Compound  Symmetry  Case  Functional  Remark  Result
In₃Sc₂YSe₆  No. 12  Zr at the Sc position (Zr_Sc), in the growth limit that most favours this defect  r2SCAN+rVV10 with HSE06 band edges  -  formation energy (charge +1, Fermi level at VBM) 0.21 eV; formation energy (charge 0, Fermi level at VBM) 0.51 eV
AgCuZnSnSe4  I-4  Ag vacancy, in the growth that favours it most  r2SCAN+rVV10 with HSE06 band edges  -  formation energy (charge 0, Fermi level at VBM) 0.73 eV; formation energy (charge -1, Fermi level at VBM) 0.76 eV
Al₃GaO₆  No. 2  Al vacancy (V_Al), 2i site, fractional coordinates 0.32, 0.08, 0.68, growth regime where this defect forms most readily  r2SCAN with HSE06 band edges  -  formation energy (charge +2, Fermi level at VBM) 4.92 eV; formation energy (charge +1, Fermi level at VBM) 5.76 eV; formation energy (charge -2, Fermi level at VBM) 9.59 eV; formation energy (charge -3, Fermi level at VBM) 12.51 eV
Hf₃SiO₈  No. 121  O vacancy (V_O), 8i site, fractional coordinates 0.2, 0.2, 0.42, growth regime where this defect forms most readily  r2SCAN with HSE06 band edges  -  formation energy (charge +2, Fermi level at VBM) -6.26 eV; formation energy (charge +1, Fermi level at VBM) -1.68 eV; formation energy (charge 0, Fermi level at VBM) 1.62 eV; formation energy (charge -1, Fermi level at VBM) 7.15 eV; formation energy (charge -2, Fermi level at VBM) 12.96 eV
AlCdAgTe₃  No. 8  Li at the Cd position (Li_Cd), in the growth limit that most favours this defect  r2SCAN+rVV10 with HSE06 band edges  further charges may be stable  formation energy (charge -1, Fermi level at VBM) 0.54 eV
AlMgLa₃S₇  No. 173  Ca at the La position (Ca_La), in the growth limit that most favours this defect  r2SCAN with HSE06 band edges  -  formation energy (charge +1, Fermi level at VBM) 1.06 eV; formation energy (charge 0, Fermi level at VBM) 1.31 eV; formation energy (charge -1, Fermi level at VBM) 1.74 eV
forsterite (magnesium orthosilicate)  No. 62  F at the O position (F_O), 8d site (0.16, 0.53, 0.28), growth conditions most favorable to the defect  r2SCAN with HSE06 band edges  -  formation energy (charge +1, Fermi level at VBM) -2.84 eV; formation energy (charge 0, Fermi level at VBM) 2.75 eV; formation energy (charge -1, Fermi level at VBM) 7.88 eV
LiNbO3-type magnesium metastannate  -  Sb at the Sn position (Sb_Sn), in the growth limit that most favours this defect  r2SCAN with HSE06 band edges  further charges may be stable  formation energy (charge +1, Fermi level at VBM) -3.18 eV; formation energy (charge -1, Fermi level at VBM) 5.48 eV
Ti2O(PO4)2  P-1  V on Ti's site, site 2i at 0.14 0.38 0.31, in the growth that favours it most  r2SCAN with HSE06 band edges  -  formation energy (charge +1, Fermi level at VBM) -2.60 eV; formation energy (charge -1, Fermi level at VBM) 3.92 eV
double perovskite strontium yttrium tantalate  -  antisite Y on the Sr sublattice (Y_Sr), in the growth limit that most favours this defect  r2SCAN with HSE06 band edges  further charges may be stable  formation energy (charge +1, Fermi level at VBM) -3.61 eV; formation energy (charge 0, Fermi level at VBM) 1.32 eV
Ca₂B₆O₁₁ (dicalcium hexaborate)  No. 14  C at the O position (C_O), 4e site at (0.11, 0.64, 0.03), most favorable growth conditions for the defect  r2SCAN with HSE06 band edges  further charges may be stable  formation energy (charge +1, Fermi level at VBM) 1.55 eV; formation energy (charge 0, Fermi level at VBM) 4.10 eV; formation energy (charge -1, Fermi level at VBM) 7.66 eV; formation energy (charge -2, Fermi level at VBM) 12.82 eV
BaMoO₄ (barium molybdate)  No. 11  F at the O position (F_O), 2e site at (0.36, 0.25, 0.01), most favorable growth conditions for the defect  r2SCAN with HSE06 band edges  further charges may be stable  formation energy (charge +1, Fermi level at VBM) -2.46 eV; formation energy (charge 0, Fermi level at VBM) 1.58 eV; formation energy (charge -1, Fermi level at VBM) 6.70 eV
InGa3N4  P-43m  Fe on Ga's site, in equilibrium with the phases into which the crystal would decompose  r2SCAN with HSE06 band edges  -  formation energy (charge 0, Fermi level at VBM) 0.48 eV; formation energy (charge -1, Fermi level at VBM) 3.24 eV
titanite-type TaAlCaO₅  -  Ta vacancy (V_Ta), in the growth limit that most favours this defect  r2SCAN with HSE06 band edges  -  formation energy (charge -5, Fermi level at VBM) 20.73 eV
MgSrSi  No. 62  Sr vacancy (V_Sr), in the growth limit that most favours this defect  r2SCAN with HSE06 band edges  -  formation energy (charge 0, Fermi level at VBM) 1.93 eV; formation energy (charge -1, Fermi level at VBM) 1.94 eV; formation energy (charge -2, Fermi level at VBM) 1.97 eV
Be2Ge2AsP3  C2  C on As's site, in the growth that favours it most  r2SCAN with HSE06 band edges  -  formation energy (charge 0, Fermi level at VBM) 2.58 eV; formation energy (charge -1, Fermi level at VBM) 2.62 eV
Ag₄SiO₄ (silver orthosilicate)  No. 86  O interstitial (Oᵢ), equilibrated with the crystal's decomposition phases  r2SCAN with HSE06 band edges  -  formation energy (charge 0, Fermi level at VBM) 1.25 eV; formation energy (charge -1, Fermi level at VBM) 2.67 eV; formation energy (charge -2, Fermi level at VBM) 4.77 eV
HoNaRb₂F₆  No. 87  F vacancy (V_F), 4e site at (0, 0, 0.26), most favorable growth conditions for the defect  r2SCAN with HSE06 band edges  -  formation energy (charge +1, Fermi level at VBM) -6.04 eV; formation energy (charge 0, Fermi level at VBM) 0.99 eV; formation energy (charge -1, Fermi level at VBM) 9.50 eV
Cu2InAlS4  I-42m  interstitial H, in the growth that favours it most  r2SCAN with HSE06 band edges  -  formation energy (charge +1, Fermi level at VBM) 0.86 eV; formation energy (charge -1, Fermi level at VBM) 3.24 eV
Ga₇ScN₈  No. 8  Ga vacancy (V_Ga), 4b (0.34 0.25 0.17), allowed μi giving the lowest defect E_form  r2SCAN with HSE06 band edges  further charges may be stable  formation energy (charge -3, Fermi level at VBM) 13.12 eV
AlInSb₂  No. 122  antisite Sb on the In sublattice (Sb_In), in the growth limit that most favours this defect  r2SCAN+rVV10 with HSE06 band edges  further charges may be stable  formation energy (charge +2, Fermi level at VBM) 0.49 eV; formation energy (charge +1, Fermi level at VBM) 0.74 eV; formation energy (charge 0, Fermi level at VBM) 1.40 eV
Zn₂SrBaO₂Se₂  No. 156  Sr vacancy (V_Sr), in the growth limit that most favours this defect  r2SCAN with HSE06 band edges  further charges may be stable  formation energy (charge +1, Fermi level at VBM) 3.40 eV; formation energy (charge 0, Fermi level at VBM) 4.45 eV; formation energy (charge -1, Fermi level at VBM) 4.58 eV; formation energy (charge -2, Fermi level at VBM) 5.87 eV
Al₂SrSe₄  No. 66  Li at the Sr position (Li_Sr), in the growth limit that most favours this defect  r2SCAN+rVV10 with HSE06 band edges  further charges may be stable  formation energy (charge 0, Fermi level at VBM) 1.45 eV; formation energy (charge -1, Fermi level at VBM) 2.06 eV
Al₂Mo₃O₁₂ (aluminum molybdate)  No. 60  Cl at the O position (Cl_O), 8d site (0.17, 0.14, 0.19), growth conditions most favorable to the defect  r2SCAN with HSE06 band edges  further charges may be stable  formation energy (charge +1, Fermi level at VBM) -1.46 eV; formation energy (charge 0, Fermi level at VBM) 2.12 eV
YLa₃O₆  No. 148  La vacancy (V_La), in the growth limit that most favours this defect  r2SCAN with HSE06 band edges  -  formation energy (charge +1, Fermi level at VBM) 4.43 eV; formation energy (charge -1, Fermi level at VBM) 6.93 eV; formation energy (charge -2, Fermi level at VBM) 8.00 eV; formation energy (charge -3, Fermi level at VBM) 9.73 eV
CuLa₃O₂S₃  No. 62  H interstitial defect (Hᵢ), in the growth limit that most favours this defect  r2SCAN with HSE06 band edges  -  formation energy (charge +1, Fermi level at VBM) 0.46 eV; formation energy (charge -1, Fermi level at VBM) 2.82 eV
zinc-blende GaAs  F-43m  Ge on As's site, in the growth that favours it most  r2SCAN with HSE06 band edges  -  formation energy (charge 0, Fermi level at VBM) 0.68 eV; formation energy (charge -1, Fermi level at VBM) 0.80 eV
chalcopyrite cadmium silicon arsenide  -  antisite Si on the As sublattice (Si_As), in the growth limit that most favours this defect  r2SCAN with HSE06 band edges  -  formation energy (charge 0, Fermi level at VBM) 1.19 eV; formation energy (charge -1, Fermi level at VBM) 1.56 eV
Na2CaZrSi2O7F2  P21/c  Na vacancy, site 4e at 0.11 0.07 0.12, in the growth that favours it most  r2SCAN with HSE06 band edges  further charges may be stable  formation energy (charge 0, Fermi level at VBM) 2.13 eV; formation energy (charge -1, Fermi level at VBM) 4.14 eV
type-II clathrate germanium  -  substitutional Sb impurity (Sb_Ge), 32e site at (0.22, 0.22, 0.22), most favorable growth conditions for the defect  r2SCAN with HSE06 band edges  further charges may be stable  formation energy (charge +1, Fermi level at VBM) -0.64 eV; formation energy (charge 0, Fermi level at VBM) 0.76 eV
PbNaB₅O₉  No. 14  Bi at the Pb position (Bi_Pb), in the growth limit that most favours this defect  r2SCAN with HSE06 band edges  further charges may be stable  formation energy (charge +1, Fermi level at VBM) -2.45 eV; formation energy (charge 0, Fermi level at VBM) 1.52 eV; formation energy (charge -1, Fermi level at VBM) 6.31 eV
Pb₄Zr₃TiO₁₂ (PZT 75/25)  No. 1  antisite Pb on the Zr sublattice (Pb_Zr), Wyckoff 1a (0.64, 0.69, 0.88), at the chemical potential limit that most favors the defect  r2SCAN with HSE06 band edges  -  formation energy (charge -1, Fermi level at VBM) 3.27 eV; formation energy (charge -2, Fermi level at VBM) 5.13 eV